{"compound": "ScSi(001)/MnPt(110) junction, fit 2", "method": "r²SCAN+rVV10", "work of separation [J/m²]": 3.02, "shortest distance across [Å]": 2.36, "contact potential [eV]": -0.911}
{"compound": "B-terminated W2B(001) (CuAl2 structure)/Zn(0001) interface", "method": "r²SCAN+rVV10", "work of separation [J/m²]": 2.09, "work of adhesion (at most twice the metal's surface energy) [J/m²]": 1.15, "contact angle [degrees]": 0, "spacing [Å]": 1.59}
{"compound": "RbNdSe2(0001)/RbTbSe2(0001) junction, fit 3", "method": "r²SCAN+rVV10", "work of separation [J/m²]": 1.18, "shortest distance across [Å]": 3.40, "interface dipole [eV]": -0.0417}
{"compound": "Ag(100)/BaSiO3(001) junction", "method": "r²SCAN+rVV10", "remark": "this method failed a lab check: work of separation", "work of separation [J/m²]": 0.550}
{"compound": "cubic CdSe(110)/Cu2SnS3(010) junction", "method": "r²SCAN+rVV10", "work of separation [J/m²]": 0.54, "shortest distance across [Å]": 2.33, "interface dipole [eV]": -0.06}
{"compound": "Bi2Ru2O7(111)/TaSi2(0001) junction", "method": "r²SCAN+rVV10", "work of separation [J/m²]": 2.97, "shortest distance across [Å]": 1.69, "contact potential [eV]": 1.03}
{"compound": "PdCoO2(01−12) (delafossite structure)/Rh(001) interface", "method": "r²SCAN+rVV10", "work of separation [J/m²]": 2.87, "work of adhesion (at most twice the metal's surface energy) [J/m²]": 2.87, "contact angle [degrees]": 94, "spacing [Å]": 1.76}
{"compound": "hexagonal BN(0001)/hexagonal CdSe(0001)A junction", "method": "r²SCAN+rVV10", "work of separation [J/m²]": 0.35, "shortest distance across [Å]": 3.21, "interface dipole [eV]": -0.63}